Simulation summary

F$_{3}$La$_{3}$SSe$_{2}$ [R32] by PBEsol => volume of the unit cell (hexagonal axes, 27 atoms) 545.3 Å³
Fe$_{3}$Pt$_{2}$Ni$_{3}$ intermetallic [P$\bar{4}$m2] by EAM (force field) => cell volume V 93.24 Å³, number of formula units Z 1
lanthanum niobium oxide LaNbO$_{4}$ [P$\bar{4}$m2] by PET-OMat-S (machine-learned potential) => volume of the unit cell (Z = 1) 77.45 Å³
PbGe7 [Pmm2] by PBEsol => unit cell volume 198.8 Å³, number of atoms in the cell 8
Ga$_{3}$P$_{2}$Sb [P3m1] by SevenNet-0 (machine-learned potential) => unit-cell volume (6 atoms) 139.8 Å³
Sn6Se4S [C2] by PET-OMAD-S (machine-learned potential) => conventional cell volume (Z = 2) 562.8 Å³
Fe2GeO5 [Cmcm] by PBEsol => unit cell volume 345.8 Å³, number of atoms in the cell 32
chromium iron boride CrFeB$_{4}$ [P6/mmm] by HSEsol (remark: doubtful: it relaxed to a cell whose proportions differ from the given one's by over 8%) => volume of the conventional unit cell 95.18 Å³, number of formula units Z 2
CdCrO$_{10}$Si$_{4}$ [P4/ncc] by PBEsol => unit cell volume (64 atoms) 813.7 Å³, volume per atom 12.71 Å³
TiWO5 [Pm] by r2SCAN => cell volume V (Z = 2) 167.4 Å³, volume per atom 11.96 Å³
Cs2K2BeAs2 [R-3m] by r2SCAN => unit cell volume (hexagonal axes) 824.0 Å³, number of atoms in the cell 21
vacancy-ordered double perovskite Cl$_{6}$Cs$_{2}$Zr by PET-OMat-S (machine-learned potential) => volume of the conventional unit cell (36 atoms) 1248 Å³
AlSb [F-43m] by PBE => unit-cell volume (Z = 4) 242.1 Å³, volume per atom 30.26 Å³
CN$_{2}$NbV$_{2}$ [Amm2] by r2SCAN => unit cell volume 114.4 Å³, number of formula units Z 2, volume per atom 9.535 Å³
C$_{2}$MoSi [P6$_{3}$mc] by r2SCAN+D3(BJ) => volume of the conventional unit cell (Z = 2) 92.08 Å³
LaAu2Si2 [I4/mmm] by WC => unit-cell volume 193.0 Å³, number of atoms in the cell 10
C$_{2}$SiTi$_{2}$V [P$\bar{6}$m2] by HSE06 => unit cell volume 134.6 Å³, number of formula units Z 2
titanium zirconium oxide TiZrO$_{4}$ [Pc] by PET-MAD-S 1.6 (machine-learned potential) => cell volume V 131.6 Å³, number of atoms in the cell 12
thallium mercury fluoride TlHgF$_{3}$ [R3c] by HSE06 => volume of the unit cell (hexagonal axes) 557.1 Å³, number of atoms in the cell 30
CoPt$_{3}$Ni$_{2}$ intermetallic [C2/m] by EAM (force field) => unit cell volume 152.9 Å³, number of atoms in the cell 12
potassium scandium indium oxide K$_{2}$ScInO$_{4}$ [P2/m] by PBEsol => cell volume V 112.0 Å³, number of atoms in the cell 8
barium samarium copper oxide BaSm$_{2}$CuO$_{5}$ [Pnma] by PBE0 => cell volume (Z = 4) 519.1 Å³, volume per atom 14.42 Å³
F$_{6}$SiSr [P4/mnc] by PBE => conventional cell volume 279.2 Å³, number of formula units Z 2
barium ruthenium oxide Ba$_{4}$RuO$_{6}$ [R$\bar{3}$c] by r2SCAN => cell volume (hexagonal axes, 66 atoms) 1150 Å³
K2Au2SnS4 [P-1] by MS2 => unit cell volume 495.0 Å³, number of atoms in the cell 18
MgSSeZn [R3m] by r2SCAN => unit cell volume (hexagonal axes, 12 atoms) 272.6 Å³
titanium tantalum indium carbide TiTaInC [P$\bar{6}$m2] by r2SCAN => volume of the conventional unit cell (8 atoms) 121.2 Å³, volume per atom 15.15 Å³
zinc blende GeSi [F$\bar{4}$3m] by PET-OMat-S (machine-learned potential) => cell volume (8 atoms) 175.6 Å³
Pt11Ge6 [Amm2] by PBEsol => volume of the unit cell 537.2 Å³, number of atoms in the cell 34
Nowotny–Juza AsLiZn by PBE => cell volume V (Z = 4) 213.2 Å³
NiSe [R3m] by r2SCAN => cell volume (hexagonal axes) 289.4 Å³, number of formula units Z 9, volume per atom 16.08 Å³
Hf$_{2}$AgAuIn$_{2}$ intermetallic [P$\bar{4}$m2] by r2SCAN => conventional cell volume 133.1 Å³, number of atoms in the cell 6